Task: estimate the G0W0 with the Bethe-Salpeter equation (from r2SCAN) result for TlZnAsO4 (P21, monoclinic) (remark: estimated for the indirect exciton, with the direct one at 5.20 eV).
Answer: calculated G0W0+BSE optical gap 5.06 eV

Task: estimate the DFT (r2SCAN) result for the Hf-Zr-Cu compound HfZr3Cu4 (Cm, monoclinic).
Answer: average QTAIM atomic volume of Hf 16.5 Å^3, average QTAIM atomic volume of Zr 16.1 Å^3 and average QTAIM atomic volume of Cu 18.2 Å^3

Q: What does DFT (r2SCAN) give for the (10-11) surface of TbCo4B (P6/mmm) (ending in Tb over Co)?
A: The workfunction is 3.2 eV.

Q: What does DFT (r2SCAN) give for HfPtGa (Pnma)?
A: The net magnetic moment μ is 0.0 Bohr magnetons per atom.

Q: What does hybrid DFT (HSE06) give for CaZrGeO5 (P-1, triclinic)?
A: The E_form is -2.8 eV atom⁻¹.

Q: What does r2SCAN + spin-orbit coupling give for holes in the valence band of LiH4IO6·H2O (P-1, triclinic)?
A: The Seebeck coefficient at 300 K and a carrier concentration of 1e+18 cm⁻³ is 683 uV/K, the Seebeck coefficient at 300 K and a carrier concentration of 1e+19 cm⁻³ is 485 uV/K, the Seebeck coefficient at 300 K and a carrier concentration of 1e+20 cm⁻³ is 289 uV/K and the Seebeck coefficient at 300 K and a carrier concentration of 1e+21 cm⁻³ is 108 uV/K.

Task: estimate the DFT (r2SCAN) result for Y3IrPd2In3 (P-62m).
Answer: wavelength of the reflectance dip 510 nm and reflectance R(λ_dip) 44 %

Task: estimate the DFT (r2SCAN) result for the Cr-Ru-Zn-Ga compound CrRu2ZnGa (Pmmn, orthorhombic).
Answer: density of electronic states g(E) within roughly 0.4 eV on either side of the Fermi level 0.490 states/eV per atom, degree of spin polarisation around EF 48.45 % and largest on-site spin moment 1.814 Bohr magnetons

Q: What does PET-OMat-S (machine-learned potential) give for SnGeO4 (I-4m2, tetragonal)?
A: The lattice thermal conductivity (κxx + κyy + κzz)/3 at 300 K is 9.281 W m⁻¹ K⁻¹, the lattice thermal conductivity κ⊥ (normal to c) at 300 K is 9.110 W m⁻¹ K⁻¹, the lattice contribution to the c-axis thermal conductivity at 300 K is 9.623 W m⁻¹ K⁻¹ and the κl,avg (300 K, no isotope scattering) is 9.383 W m⁻¹ K⁻¹.

Task: estimate the r2SCAN+rVV10 result for the barium copper uranium sulfide Ba2CuUS5 (Cmc21, orthorhombic).
Answer: largest sphere-integrated spin magnetic moment 1.24 Bohr magnetons and energy difference E_non-AM − EAM between the most stable non-altermagnetic and altermagnetic orders -3.0 meV per magnetic atom

Task: estimate the hybrid DFT (HSE06) result for CaGdCuSe2S (Cmcm, orthorhombic).
Answer: calculated Eg^dir 2.24 eV

Task: estimate the r2SCAN+rVV10 result for Fm-3m Pt(111) on R-3m Bi2Te3(0001) (remark: this method failed a lab check: work of separation).
Answer: separation work 1.59 J/m2

Q: What does DFT (r2SCAN) give for the Hf-Ti-Rh compound Hf2TiRh3 (Immm, orthorhombic)?
A: The second-order elastic constant C11 is 280 GPa, the second-order elastic constant C12 is 152 GPa, the second-order elastic constant C13 is 120 GPa, the second-order elastic constant C22 is 290 GPa, the second-order elastic constant C23 is 169 GPa and the second-order elastic constant C33 is 290 GPa.

Task: estimate the DFT (r2SCAN) result for the zinc beryllium sulfide Zn4Be13S16 (C2, monoclinic).
Answer: E_form -1.1 eV atom⁻¹

Q: What does DFT (r2SCAN) give for a (110)-oriented surface of Mn-Co-Al compound Mn2CoAl (P4mm, tetragonal) (4.0 Å film)?
A: The density of electronic states g(E) within roughly 0.2 eV on either side of the Fermi level is 0.559 states/eV per atom and the largest on-site spin moment is 3.829 Bohr magnetons.

Q: What does DFT (r2SCAN) give for Zn2GeSiN4 (I-42m, tetragonal)?
A: The averaged LO-phonon energy ELO is 92 meV.